DFT results

DFT (PBEsol) gives Zr2VN3 (Amm2) a density of 7.019 g/cm³, a mean nearest-neighbour (NN) spacing of 2.192 angstrom, a unit-cell parameter a of 2.821 angstrom, a cell parameter along the b axis of 2.992 angstrom, a cell parameter along the c axis of 15.44 angstrom and an average of the 6 shortest interatomic distances from the Zr site of 2.260 angstrom. DFT (r2SCAN) gives SrMg3In9 (C2/m, monoclinic) a V/N of 25.8 Å3/atom. DFT (PBEsol) predicts that TaMoO5 (Pmma, orthorhombic) has an E_form of -2.34 eV/atom. r2SCAN+rVV10 predicts that CsFeScTe3 (P21/m) has a net magnetic moment μ of 0.00 Bohr magnetons per atom. HISS predicts that In2ZnSnN4 (Pm, monoclinic) has a V/N of 14.2 Å3/atom. DFT (r2SCAN) predicts that Sm3Ru2Ge2 (Pbcm, orthorhombic) has a reflectance at 450 nm of 53 %, a reflectance at 550 nm of 55 %, a reflectance at 633 nm of 55 % and a reflectance at 650 nm of 55 %. hybrid DFT (HSE06) gives HfSnSe3 (P21/m) a calculated Eg (1L) of 0.65 eV. HSE06+SOC predicts that hole carriers in ordered AgInSe1.5S0.5 (C2, monoclinic) has a maximum power factor divided by relaxation time at 300 K of 7.6 ×10¹⁰ W/(m K² s), a maximum power factor divided by relaxation time at 600 K of 25 ×10¹⁰ W/(m K² s) and a maximum power factor divided by relaxation time at 900 K of 42 ×10¹⁰ W/(m K² s).